| compound | space group | theory | result |
|---|---|---|---|
| Fe3Am(BO3)4 | C2 | r2SCAN+U shifted to the HSE06 gap | direct-transition absorption onset at α = 1 × 10⁴ cm⁻¹ 3.27 eV; calculated absorption threshold measured from the band-gap energy 0.05 eV; direct-transition absorption onset at α = 10 × 10⁴ cm⁻¹ 4.07 eV; direct contribution to the absorption coefficient at 589 nm 0.00 per μm; ideal solar conversion efficiency of a 0.5 micron thick PV cell without phonon-assisted absorption 0.8 % |
| Ca$_2$RuC$_6$ | R$\bar{3}$m | HSE06 | static dielectric constant κ 24.9 |
| ScRhIn4Ga | P4/mmm | r²SCAN | unscreened plasma frequency 4.91 eV; root mean square (RMS) electron velocity on the Fermi surface 7.49 ×10⁵ m/s; product of resistivity and mean free path 16.1 ×10⁻¹⁶ Ω m²; ω$_p$,min 4.12 eV; largest intraband plasma frequency 5.26 eV; electrical resistivity times electron mean free path (ρ·λ) for transport along the best axis 14.3 ×10⁻¹⁶ Ω m² |
| AuCuZn2 | Pmmn | PBEsol | electronic DOS in a window of about ±0.2 eV centered on the Fermi energy 0.280 states/eV per atom |